Computed values

Q: What does r2SCAN meta-GGA give for SrAu5In2 (Immm)?
A: The 4d-projected local density of states at the Fermi level per eV per strontium atom is 0.33, the 5d-projected local density of states at the Fermi level per eV per gold atom is 0.064, the 5s-projected local density of states at the Fermi level per eV per indium atom is 0.11 and the 5p-projected local density of states at the Fermi level per eV per indium atom is 0.40.

Task: estimate the r2SCAN meta-GGA result for MnNiAs6 (C2/m).
Answer: 3d-projected local density of states at the Fermi level per eV per manganese atom 1.00, 3d-projected local density of states at the Fermi level per eV per nickel atom 0.50, 4s-projected local density of states at the Fermi level per eV per arsenic atom 0.051 and 4p-projected local density of states at the Fermi level per eV per arsenic atom 0.24

Task: estimate the r2SCAN meta-GGA result for TbAg2Si2 (I4/mmm).
Answer: 5d-projected local density of states at the Fermi level per eV per terbium atom 0.38, 4d-projected local density of states at the Fermi level per eV per silver atom 0.043 and 3p-projected local density of states at the Fermi level per eV per silicon atom 0.19

Q: What does r2SCAN meta-GGA give for Ni12PtGa3 (P4/mmm)?
A: The 3d-projected local density of states at the Fermi level per eV per nickel atom is 0.90, the 5d-projected local density of states at the Fermi level per eV per platinum atom is 1.01, the 4s-projected local density of states at the Fermi level per eV per gallium atom is 0.054 and the 4p-projected local density of states at the Fermi level per eV per gallium atom is 0.15.

Q: What does r2SCAN meta-GGA give for VCr4Mn5 (P4/mmm)?
A: The 3d-projected local density of states at the Fermi level per eV per vanadium atom is 0.26, the 3d-projected local density of states at the Fermi level per eV per chromium atom is 0.71 and the 3d-projected local density of states at the Fermi level per eV per manganese atom is 0.21.

Q: What does r2SCAN meta-GGA give for LiSr2RuO6 (P21/c)?
A: The 4d-projected local density of states at the Fermi level per eV per strontium atom is 0.073, the 4d-projected local density of states at the Fermi level per eV per ruthenium atom is 1.46 and the 2p-projected local density of states at the Fermi level per eV per oxygen atom is 0.33.

Task: estimate the r²SCAN+rVV10 result for La4RhPSe2 (P2/m).
Answer: 5d-projected local density of states at the Fermi level per eV per lanthanum atom 1.23, 4f-projected local density of states at the Fermi level per eV per lanthanum atom 0.11, 4d-projected local density of states at the Fermi level per eV per rhodium atom 0.41, 3p-projected local density of states at the Fermi level per eV per phosphorus atom 0.11 and 4p-projected local density of states at the Fermi level per eV per selenium atom 0.055

Task: estimate the r2SCAN meta-GGA result for Mg5Pt (Pmma).
Answer: 5d-projected local density of states at the Fermi level per eV per platinum atom 0.13

Q: What does r2SCAN meta-GGA give for Ta5Zn (P4/mmm)?
A: The 5d-projected local density of states at the Fermi level per eV per tantalum atom is 0.87 and the 3d-projected local density of states at the Fermi level per eV per zinc atom is 0.024.

Task: estimate the r2SCAN meta-GGA result for SmRu2Si2 (I4/mmm).
Answer: 5d-projected local density of states at the Fermi level per eV per samarium atom 0.55, 4d-projected local density of states at the Fermi level per eV per ruthenium atom 0.47 and 3p-projected local density of states at the Fermi level per eV per silicon atom 0.18

Task: estimate the r2SCAN meta-GGA result for CaLa2GaO (P4/mmm).
Answer: 3d-projected local density of states at the Fermi level per eV per calcium atom 0.41, 5d-projected local density of states at the Fermi level per eV per lanthanum atom 0.78, 4f-projected local density of states at the Fermi level per eV per lanthanum atom 0.085, 4s-projected local density of states at the Fermi level per eV per gallium atom 0.002, 4p-projected local density of states at the Fermi level per eV per gallium atom 0.084 and 2p-projected local density of states at the Fermi level per eV per oxygen atom 0.027

Task: estimate the r2SCAN meta-GGA result for In8As (I4/mmm).
Answer: 5s-projected local density of states at the Fermi level per eV per indium atom 0.11, 5p-projected local density of states at the Fermi level per eV per indium atom 0.31, 4s-projected local density of states at the Fermi level per eV per arsenic atom 0.066 and 4p-projected local density of states at the Fermi level per eV per arsenic atom 0.55

Task: estimate the r2SCAN meta-GGA result for MgZnIn (P63/mmc).
Answer: 3d-projected local density of states at the Fermi level per eV per zinc atom 0.010, 5s-projected local density of states at the Fermi level per eV per indium atom 0.096 and 5p-projected local density of states at the Fermi level per eV per indium atom 0.45

Task: estimate the r2SCAN meta-GGA result for LaRhSn (P-62m).
Answer: 5d-projected local density of states at the Fermi level per eV per lanthanum atom 0.86, 4f-projected local density of states at the Fermi level per eV per lanthanum atom 0.12, 4d-projected local density of states at the Fermi level per eV per rhodium atom 0.60, 5s-projected local density of states at the Fermi level per eV per tin atom 0.024 and 5p-projected local density of states at the Fermi level per eV per tin atom 0.72

Task: estimate the r2SCAN meta-GGA result for Fr2UTe3O12 (R-3m).
Answer: 6d-projected local density of states at the Fermi level per eV per uranium atom 0.040, 5f-projected local density of states at the Fermi level per eV per uranium atom 0.34, 5s-projected local density of states at the Fermi level per eV per tellurium atom 0.15, 5p-projected local density of states at the Fermi level per eV per tellurium atom 0.016 and 2p-projected local density of states at the Fermi level per eV per oxygen atom 0.048

Q: What does r2SCAN meta-GGA give for Ti2NiIr2CuAl2 (P-4m2)?
A: The 3d-projected local density of states at the Fermi level per eV per titanium atom is 0.76, the 3d-projected local density of states at the Fermi level per eV per nickel atom is 0.17, the 5d-projected local density of states at the Fermi level per eV per iridium atom is 0.24, the 3d-projected local density of states at the Fermi level per eV per copper atom is 0.28 and the 3p-projected local density of states at the Fermi level per eV per aluminum atom is 0.25.

Q: What does r2SCAN meta-GGA give for La5Cu2Bi (I4/mcm)?
A: The 5d-projected local density of states at the Fermi level per eV per lanthanum atom is 1.04, the 4f-projected local density of states at the Fermi level per eV per lanthanum atom is 0.11, the 3d-projected local density of states at the Fermi level per eV per copper atom is 0.12, the 6s-projected local density of states at the Fermi level per eV per bismuth atom is 0.026 and the 6p-projected local density of states at the Fermi level per eV per bismuth atom is 0.16.

Task: estimate the r2SCAN meta-GGA result for Ba3Sn4Bi (I4/mcm).
Answer: 5d-projected local density of states at the Fermi level per eV per barium atom 0.34, 5s-projected local density of states at the Fermi level per eV per tin atom 0.050, 5p-projected local density of states at the Fermi level per eV per tin atom 0.43, 6s-projected local density of states at the Fermi level per eV per bismuth atom 0.004 and 6p-projected local density of states at the Fermi level per eV per bismuth atom 1.51

Q: What does r2SCAN meta-GGA give for Zr3Co2RuGa3 (P-62m)?
A: The 4d-projected local density of states at the Fermi level per eV per zirconium atom is 0.64, the 3d-projected local density of states at the Fermi level per eV per cobalt atom is 0.53, the 4d-projected local density of states at the Fermi level per eV per ruthenium atom is 0.45, the 4s-projected local density of states at the Fermi level per eV per gallium atom is 0.014 and the 4p-projected local density of states at the Fermi level per eV per gallium atom is 0.40.

Q: What does r2SCAN meta-GGA give for Y3Mg3Pd2Au (P-62m)?
A: The 4d-projected local density of states at the Fermi level per eV per yttrium atom is 1.40, the 4d-projected local density of states at the Fermi level per eV per palladium atom is 0.14 and the 5d-projected local density of states at the Fermi level per eV per gold atom is 0.078.

Task: estimate the r2SCAN meta-GGA result for BaHf3N4 (P63/mmc).
Answer: 5d-projected local density of states at the Fermi level per eV per barium atom 0.42, 5d-projected local density of states at the Fermi level per eV per hafnium atom 0.38 and 2p-projected local density of states at the Fermi level per eV per nitrogen atom 0.084

Q: What does r2SCAN meta-GGA give for Hf3Ni4As4 (Pm)?
A: The 5d-projected local density of states at the Fermi level per eV per hafnium atom is 0.20, the 3d-projected local density of states at the Fermi level per eV per nickel atom is 0.15, the 4s-projected local density of states at the Fermi level per eV per arsenic atom is 0.006 and the 4p-projected local density of states at the Fermi level per eV per arsenic atom is 0.061.

Task: estimate the r2SCAN meta-GGA result for Sc6Ge2PTe3 (C2/m).
Answer: 3d-projected local density of states at the Fermi level per eV per scandium atom 0.41, 4s-projected local density of states at the Fermi level per eV per germanium atom 0.002, 4p-projected local density of states at the Fermi level per eV per germanium atom 0.060, 3p-projected local density of states at the Fermi level per eV per phosphorus atom 0.029, 5s-projected local density of states at the Fermi level per eV per tellurium atom 0.001 and 5p-projected local density of states at the Fermi level per eV per tellurium atom 0.046

Task: estimate the r2SCAN meta-GGA result for Mg3PdPt2 (Cmmm).
Answer: 4d-projected local density of states at the Fermi level per eV per palladium atom 0.073 and 5d-projected local density of states at the Fermi level per eV per platinum atom 0.099